Calculated properties

Crystal  Space group  Theory  Maximum Pockels coefficient r<sub>max</sub> [pm/V]  (n³r)_max [pm/V]  max. EO figure of merit n³r/ε<sub>r</sub> (ε<sub>r</sub> parallel to the field) [pm/V]
monoclinic SrZrGe<sub>2</sub>O<sub>7</sub>  C2  r2SCAN  3.50  21.9  1.68